Calculated properties

Crystal	Symmetry	System	Method	Remark	Result
As<sub>4</sub>Mg<sub>5</sub>Rb<sub>2</sub>	#63	germanium atom occupying an arsenic lattice site, Wyckoff site 8f, x = 0, y = 0.27, z = 0.1	r2SCAN+rVV10 with HSE06 band edges	-	emission width at 300 K (electron capture at charge 0) 0.29 eV
MoRh<sub>6</sub>V<sub>3</sub>	#11	-	DFT-r2SCAN	-	volume 13.7 Å³/atom
ZnRhF7	Imma	-	DFT-r2SCAN	-	bulk over shear modulus 1.37; longitudinal sound speed 3.26 km/s; transverse sound speed 1.98 km/s; mean sound speed 2.19 km/s; Debye temperature 267 K; minimum lattice thermal conductivity 0.67 W/(m K)
C<sub>7</sub>H<sub>2</sub>Ag<sub>2</sub>O<sub>6</sub>	#15	-	r2SCAN + SOC	-	undoped Seebeck coefficient (best conducting, 900 K) 259 μV/K; undoped Seebeck coefficient (second, 900 K) 894 μV/K
MgPd<sub>6</sub>Sc	#123	-	DFT-r2SCAN	metallic, and in good metals electrons carry most of the heat	electronic thermal conductivity by Wiedemann Franz at 300 K 48 W/(m K); bulk over shear modulus 3.03; longitudinal sound speed 4.76 km/s; transverse sound speed 2.28 km/s; mean sound speed 2.56 km/s; Debye temperature 306 K; minimum lattice thermal conductivity 0.84 W/(m K)
Bi<sub>2</sub>MnPd<sub>8</sub>	#71	-	DFT-r2SCAN	-	plasma frequency 3.49 eV; rms Fermi velocity 4.94 ×10⁵ m/s; resistivity times mean free path 21.4 ×10⁻¹⁶ Ω m²; lowest plasma frequency 2.88 eV; highest plasma frequency 4.19 eV; resistivity times mean free path along best axis 14.8 ×10⁻¹⁶ Ω m²
GeLi<sub>2</sub>MgO<sub>4</sub>	#31	at 600 kelvin	DFT-r2SCAN	-	lattice thermal conductivity within one 100 nm grain (a) 8.8 W/(m K); lattice thermal conductivity within one 100 nm grain (b) 3.9 W/(m K); lattice thermal conductivity within one 100 nm grain (c) 6.9 W/(m K)
Al<sub>4</sub>Co<sub>2</sub>CuRh	#166	-	DFT-PBEsol	-	density of states within about 0.2 eV of the Fermi level 0.587 states/eV per atom
PtSiY<sub>2</sub>	#11	-	DFT-r2SCAN	-	mean Bader charge (Y) 1.72 e; mean Bader charge (Pt) -2.06 e; mean Bader charge (Si) -1.37 e
body-centered cubic Na (110) on an orthorhombic TaVO<sub>5</sub> (100) substrate	-	-	r2SCAN+rVV10	-	shortest distance across 2.19 Å; interface dipole -3.06 eV
Ca<sub>9</sub>In<sub>3</sub>O<sub>2</sub>	#12	-	DFT-r2SCAN	-	mean on site force constant (Ca) 68 N/m; mean on site force constant (In) 49 N/m; mean on site force constant (O) 89 N/m
Cr<sub>3</sub>GaN<sub>2</sub>	#63	-	DFT-r2SCAN	-	electrons per atom (filled shells, N 2p) 4.2; band centre from the Fermi level (filled shells, N 2p) -5.78 eV
AlGeSc	#62	-	DFT-r2SCAN	-	absorption of a small sphere in water (400 to 700 nm) 12 μm²/μm³; absorption of a small sphere in water (700 to 1350 nm) 4.7 μm²/μm³
Fe<sub>3</sub>Sn	#194	(10-10) in-plane biaxial strain of +1%	PET-OMat-S (machine-learned potential)	-	energy relative to the unstrained cell 1.763 meV/atom; mean in-plane stress, positive in tension 1.970 GPa
Ga<sub>2</sub>Pu	#191	(10-10)-oriented surface, terminated by a half-occupied layer of Pu, with Ga beneath	DFT-r2SCAN	-	outer atoms move out from slab middle (Pu) -0.11 Å
Sr2Ag2Sn3	C2/m	-	DFT-r2SCAN	-	plasma frequency 3.83 eV; rms Fermi velocity 5.72 ×10⁵ m/s; resistivity times mean free path 21.3 ×10⁻¹⁶ Ω m²; lowest plasma frequency 3.70 eV; highest plasma frequency 3.97 eV; resistivity times mean free path along best axis 19.7 ×10⁻¹⁶ Ω m²